* BiClSr2 in R-3m: optB88-vdW unit cell volume (hexagonal axes, 12 atoms) 418.2 Å³
* Co4Nb2NiW in Pmmm: PBEsol unit cell volume 99.50 Å³, number of atoms in the cell 8
* LiNaO in F-43m: SevenNet-l3i5+D3(BJ) (machine-learned potential) unit cell volume 133.6 Å³, number of atoms in the cell 12
* CoAg3Au3In5 in P3m1: r²SCAN (remark: doubtful: the run may have ended in a false, metastable or unconverged electronic or spin state) unit cell volume (Z = 1) 259.9 Å³, volume per atom 21.65 Å³
* CuNiTi2 in P21/m: MACE-MPA-0 (machine-learned potential) unit cell volume (Z = 2) 112.2 Å³
* elemental selenium in C2/m: PET-MAD-S 1.6 (machine-learned potential) (remark: doubtful: it relaxed to a cell whose proportions differ from the given one's by over 8%) unit cell volume (6 atoms) 139.9 Å³
* F4HgK2 in I4/mmm: r2SCAN+rVV10 unit cell volume 267.3 Å³, number of atoms in the cell 14
* ordered Zn0.25Cd0.75O in P-43m: r²SCAN unit cell volume 120.2 Å³, number of atoms in the cell 8
* MgPb4S5 in R3m: mBEEF unit cell volume (hexagonal axes, 30 atoms) 965.8 Å³, volume per atom 32.19 Å³
* lanthanum yttriate in C2/m: LDA unit cell volume (Z = 4) 286.4 Å³
* Ba2HPt2 in Pmmn: r²SCAN unit cell volume (Z = 2) 268.3 Å³
* CuNi in R-3m: PBEsol unit cell volume (hexagonal axes) 129.5 Å³, number of atoms in the cell 12
* Ag4O12P2TaV in Cm: PET-MAD-S 1.6 (machine-learned potential) unit cell volume 509.1 Å³, number of formula units Z 2, volume per atom 12.73 Å³
* Ni3Si in Pm-3m: PBEsol unit cell volume 41.46 Å³, number of atoms in the cell 4
* CdHg3Se3Te in R3m: Stillinger-Weber (force field) unit cell volume (hexagonal axes) 705.7 Å³, number of formula units Z 3, volume per atom 29.40 Å³
* KLiTe2Zn in I-4m2: r²SCAN unit cell volume 287.3 Å³, number of atoms in the cell 10
* BiSb2ScTe6 in Cm: PET-OMAD-S+D3(BJ) (machine-learned potential) unit cell volume (20 atoms) 590.4 Å³
* Mo2N4TaW in Pmm2: PET-MAD-S 1.6 (machine-learned potential) unit cell volume 82.24 Å³, number of atoms in the cell 8
* nickel monoaluminide in R-3m: EAM (force field) unit cell volume (hexagonal axes, 6 atoms) 73.42 Å³, volume per atom 12.24 Å³
* B2 AgSc: LDA unit cell volume 37.17 Å³, number of atoms in the cell 2
* ordered GeTe0.75S0.25 in Pm-3m: PET-MAD-S 1.6 (machine-learned potential) unit cell volume (8 atoms) 201.1 Å³, volume per atom 25.14 Å³
* ClO2Rb in Cmcm: r²SCAN unit cell volume 320.6 Å³, number of atoms in the cell 16, volume per atom 20.04 Å³
* Ba2Sb in I4/mmm: PET-OMAD-S (machine-learned potential) unit cell volume (12 atoms) 494.7 Å³
* B2NbO6Tl in Pmn21: r2SCAN+rVV10 unit cell volume (20 atoms) 272.8 Å³